Computed values

When Y3MoO6 [R-3] (at 300 K) is calculated with r²SCAN+U, the single-grain lattice thermal conductivity κ$_l$ (a axis, 100 nm grain) is 8.1 W/(m·K), the b-axis κ$_{ph}$ within one 100 nm crystallite is 8.1 W/(m·K) and the single-grain lattice thermal conductivity κ$_l$ (c axis, 100 nm grain) is 6.6 W/(m·K).

When YHf$_5$N$_6$ [C2/m] is calculated with DFT (r2SCAN), the Y-site V$_{zz}$ is -0.63 ×10²¹ V/m² and the asymmetry parameter of the electric field gradient at Y is 0.38.

We ran DFT (r2SCAN) on a random alloy of Cd0.5Sr0.5CN2 [R-3m] and found that its heat of mixing is 13.5 meV/atom, its mixing enthalpy interaction parameter is 0.215 eV per shared site, its ρ is 3.88 g/cm³ and its departure of the cell volume from Vegard's law (positive if larger) is -0.8 %.

When MgIn$_3$ [Pm-3m] is calculated with DFT (r2SCAN), the electron-phonon coupling parameter λ$_{ep}$ is 0.58, the relative contribution of the three lowest phonon branches to λ is 42 %, the T$_c$ is 1.1 K, the superconducting critical temperature T$_c$ (anisotropic calculation) is 1.1 K, the T$_c$^McMillan is 1.3 K and the T$_c$^AD is 1.3 K.